Simulation summary

Calculations on FrGeCl3 [R3m] with r2SCAN+rVV10 yield a root-mean-square displacement of Fr along one axis at 298 K of 0.186 Å, a root-mean-square displacement of Ge along one axis at 298 K of 0.136 Å and a root-mean-square displacement of Cl along one axis at 298 K of 0.190 Å.

Calculations on SmPS4 [I41/acd] with DFT (r2SCAN) yield a root-mean-square displacement of Sm along one axis at 298 K of 0.098 Å, a root-mean-square displacement of P along one axis at 298 K of 0.094 Å and a root-mean-square displacement of S along one axis at 298 K of 0.112 Å.

With DFT (r2SCAN), we obtain for ZrNbO4F [P2221] a root-mean-square displacement of Zr along one axis at 298 K of 0.066 Å, a root-mean-square displacement of Nb along one axis at 298 K of 0.064 Å, a root-mean-square displacement of O along one axis at 298 K of 0.098 Å and a root-mean-square displacement of F along one axis at 298 K of 0.116 Å.

With DFT (r2SCAN), we obtain for Ag2GeF6 [P21/c] a root-mean-square displacement of Ag along one axis at 298 K of 0.196 Å, a root-mean-square displacement of Ge along one axis at 298 K of 0.164 Å and a root-mean-square displacement of F along one axis at 298 K of 0.209 Å.

Calculations on Ti3B2 [P4/mbm] with DFT (r2SCAN) yield a root-mean-square displacement of Ti along one axis at 298 K of 0.060 Å and a root-mean-square displacement of B along one axis at 298 K of 0.069 Å.